Calculated properties

Within DFT (PBEsol), Mg2Al5 [C2/m] is found to have a unit cell volume (14 atoms) of 250.2 Å³.
Within r2SCAN+D3(BJ), Cl₅N₂P [#1] is found to have a unit-cell volume of 214.1 Å³ and a number of formula units Z of 1.
Within DFT (PBEsol), ZrSnSe4 [P-4m2] is found to have a volume of the unit cell (6 atoms) of 146.4 Å³ and a volume per atom of 24.40 Å³.
BaMgP2O7 [P21/c] was studied in DFT (r2SCAN), where its unit cell volume (Z = 4) equals 598.0 Å³.